First-principles data

Task: estimate the r2SCAN and r2SCAN+rVV10 result for MgBa₂As₂ (#36).
Answer: largest Pockels coefficient 3.63 pm/V, largest n3r 86.1 pm/V and largest n3r over the permittivity along the field 5.61 pm/V

Q: What does r2SCAN and r2SCAN+rVV10 give for AlInZnTe₃Se (#1)?
A: The largest Pockels coefficient is 6.30 pm/V, the largest n3r is 144 pm/V and the largest n3r over the permittivity along the field is 13.3 pm/V.

Task: estimate the r2SCAN and r2SCAN+rVV10 result for B2S2O9 (C2).
Answer: largest Pockels coefficient 0.90 pm/V, largest n3r 3.61 pm/V and largest n3r over the permittivity along the field 0.83 pm/V

Task: estimate the r2SCAN and r2SCAN+rVV10 result for Ge2SeS (R3m).
Answer: largest Pockels coefficient 8.77 pm/V, largest n3r 161 pm/V and largest n3r over the permittivity along the field 21.9 pm/V

Task: estimate the DFT (r2SCAN) result for WO₃ (#19).
Answer: largest Pockels coefficient 0.46 pm/V, largest n3r 6.25 pm/V and largest n3r over the permittivity along the field 0.61 pm/V

Q: What does DFT (r2SCAN) give for Mg2GaSbN4 (Pmn21)?
A: The largest Pockels coefficient is 1.57 pm/V, the largest n3r is 19.0 pm/V and the largest n3r over the permittivity along the field is 1.93 pm/V.

Task: estimate the DFT (r2SCAN) result for Ga₂BaAs₂O₇ (#155).
Answer: largest Pockels coefficient 2.26 pm/V, largest n3r 12.6 pm/V and largest n3r over the permittivity along the field 1.05 pm/V

Task: estimate the DFT (r2SCAN) result for Zr₃La₄O₁₂ (#1).
Answer: largest Pockels coefficient 8.05 pm/V, largest n3r 74.5 pm/V and largest n3r over the permittivity along the field 2.66 pm/V

Q: What does DFT (r2SCAN) give for Y₃WO₉B (#173)?
A: The largest Pockels coefficient is 1.70 pm/V, the largest n3r is 14.4 pm/V and the largest n3r over the permittivity along the field is 0.90 pm/V.

Q: What does DFT (r2SCAN) give for β-NaFeO2-type ZnGeN₂?
A: The largest Pockels coefficient is 0.24 pm/V, the largest n3r is 3.14 pm/V and the largest n3r over the permittivity along the field is 0.31 pm/V.